First-principles data

CuMo7N8 (P3m1) (distant pair) was studied in r2SCAN+SOC (remark: doubtful: it includes the strain energy of another functional's geometry), where its pair interaction energy E_int (negative values indicate attraction) equals 0.172 eV.